First-principles data

When HgAg2SiSTe3 [Cm, monoclinic] is calculated with DFT-PBEsol, the unit cell volume (16 atoms) is 449.6 Å³.

When Hf5ZrN6 [P2/m] is calculated with DFT-PBE, the conventional cell volume is 140.2 Å³ and the number of formula units Z is 1.

We ran DFT (r2SCAN) on RbBr2F [P4/mmm] and found that its volume of the conventional unit cell (4 atoms) is 119.4 Å³ and its volume per atom is 29.84 Å³.

When Hg2Cd3Se5 [Imm2, orthorhombic] is calculated with PET-MAD-S 1.6 (machine-learned potential), the volume of the conventional unit cell is 584.6 Å³ and the number of formula units Z is 2.

We ran PET-OMAD-S (machine-learned potential) on magnesium arsenide [C2/m, monoclinic] and found that its volume of the conventional unit cell is 209.8 Å³ and its number of formula units Z is 2.

We ran DFT (r2SCAN) on W2VSi6 [C2/m, monoclinic] and found that its volume of the unit cell (18 atoms) is 236.4 Å³.

When HfZrGe2O8 [I-4] is calculated with SevenNet-0 (machine-learned potential), the unit cell volume is 256.4 Å³, the number of formula units Z is 2 and the volume per atom is 10.68 Å³.

When ordered Zr0.5Ti0.5SiSe [P4mm, tetragonal] is calculated with DFT (r2SCAN), the unit-cell volume is 108.7 Å³ and the number of atoms in the cell is 6.

When PdLa [Cmcm, orthorhombic] is calculated with DFT (r2SCAN), the cell volume V is 204.9 Å³ and the number of atoms in the cell is 8.

We ran MS2 on ordered Si0.2Ge0.8 [R3m, rhombohedral] and found that its volume of the conventional unit cell (hexagonal axes) is 670.2 Å³ and its number of atoms in the cell is 30.

When ZnGa2Se4 [Ama2] is calculated with PBE+D3(BJ), the conventional cell volume (28 atoms) is 678.9 Å³ and the volume per atom is 24.25 Å³.

When ZnFe2As2O10H2 [P2_1/c, monoclinic] is calculated with r2SCAN+U, the unit cell volume is 376.0 Å³ and the number of formula units Z is 2.

We ran DFT-PBEsol on ruthenium aluminide [Amm2, orthorhombic] and found that its cell volume V is 182.0 Å³ and its number of atoms in the cell is 12.

We ran DFT-PBE on Cs2PbSnCl6 [P4/mmm] and found that its volume of the conventional unit cell (10 atoms) is 367.4 Å³.

When NbTa2Ge2Si4 [C222] is calculated with OFR2, the conventional cell volume is 267.9 Å³, the number of formula units Z is 2 and the volume per atom is 14.88 Å³.

When HgIBr [Cm] is calculated with r2SCAN+rVV10, the volume of the unit cell (6 atoms) is 214.6 Å³.

When alpha-lithia is calculated with DFT (r2SCAN), the cell volume (12 atoms) is 95.63 Å³.

We ran DFT (LDA) on Ge2Sn3S5Se5 [P3m1, trigonal] (remark: doubtful: it relaxed to a cell whose proportions differ from the given one's by over 8%) and found that its cell volume is 327.8 Å³ and its number of formula units Z is 1.

When PdLi2Sb [F-43m, cubic] is calculated with SCAN, the cell volume is 248.7 Å³ and the number of atoms in the cell is 16.

When ordered Ta0.2Nb0.8 [R-3m, rhombohedral] is calculated with hybrid DFT (HSE06), the cell volume V (hexagonal axes) is 268.5 Å³, the number of atoms in the cell is 15 and the volume per atom is 17.90 Å³.

We ran DFT (r2SCAN) on KNbTeO6 [P312] and found that its volume of the conventional unit cell (Z = 1) is 143.2 Å³.

When ordered Ba0.5Sr0.5Hf0.5Ti0.5O3 [Pmmm, orthorhombic] is calculated with MACE-MPA-0+D3(BJ) (machine-learned potential), the conventional cell volume (10 atoms) is 133.6 Å³ and the volume per atom is 13.36 Å³.

We ran r2SCAN+U+rVV10 on FeOCl2 [Immm, orthorhombic] and found that its cell volume V (Z = 4) is 301.6 Å³.

We ran DFT (r2SCAN) on Al3(CN2)3N [R3] and found that its volume of the conventional unit cell (hexagonal axes, Z = 3) is 536.6 Å³.

We ran PW91 on MnCdSe2 [R3m, rhombohedral] and found that its unit cell volume (hexagonal axes) is 331.9 Å³ and its number of atoms in the cell is 12.

When Mg2TeS [R3m, rhombohedral] is calculated with r2SCAN+rVV10, the volume of the conventional unit cell (hexagonal axes) is 330.8 Å³ and the number of formula units Z is 3.

We ran DFT (r2SCAN) on AlGaO3 [R32, rhombohedral] and found that its unit-cell volume (hexagonal axes, 30 atoms) is 272.1 Å³.

We ran EAM (force field) on Fe3Co4PtNi4 [Pmm2] and found that its volume of the conventional unit cell is 136.0 Å³ and its number of atoms in the cell is 12.

We ran DFT (r2SCAN) on BiSr3O5 [P1, triclinic] and found that its unit-cell volume (Z = 4) is 614.2 Å³.

When Al4Ga4TeSe7 [P3m1, trigonal] is calculated with r2SCAN+D3(BJ), the conventional cell volume is 406.7 Å³ and the number of formula units Z is 1.

We ran PET-MAD-S 1.6 (machine-learned potential) on ordered Zn0.6Hg0.4S0.8Te0.2 [Imm2, orthorhombic] and found that its volume of the unit cell (20 atoms) is 472.8 Å³.

We ran r2SCAN+D4 on TaTeSe [C2/m] and found that its unit cell volume (12 atoms) is 296.3 Å³ and its volume per atom is 24.69 Å³.